Simulation summary

## Mn₈Ir₂Pt₇Ga₂ intermetallic (I4mm)
r2SCAN results
formation energy: -0.6 eV per atom

## LaIO₄ (Pc)
r2SCAN+D4 results
formation energy: -1.9 eV per atom

## Rb₂Ga₁₂Se₁₃ (rubidium gallium selenide) (P1)
r2SCAN+rVV10 results
formation energy: -0.8 eV per atom

## Rb₂CoCrS₄ (rubidium cobalt chromium sulfide) (C2/m)
r2SCAN+rVV10 results
formation energy: -1.0 eV per atom

## SnPtSe₄ (tin platinum selenide) (C2/m)
PET-OMat-S (machine-learned potential) results
remark: doubtful: it includes the strain energy of another functional's geometry
formation energy: -0.4 eV per atom

## ordered AgIn₀.₅Ga₀.₅Te₂ (I4̄)
LDA results
formation energy: -0.2 eV per atom

## Nb₂Ga₂C (niobium gallium carbide) (R3̄m)
r2SCAN results
formation energy: -0.5 eV per atom

## Sr₁₁In₄ intermetallic (Pm3̄m), spin-unpolarized
r2SCAN results
formation energy: -0.3 eV per atom